Computed values

Crystal	Symmetry	Functional	Result
BeCd₄STe₄	#44	r2SCAN	unit cell volume (20 atoms) 604.4 Å³; volume per atom 30.22 Å³
MgPd₈Sn₂ intermetallic	#71	r2SCAN	unit cell volume 362.8 Å³; number of formula units Z 2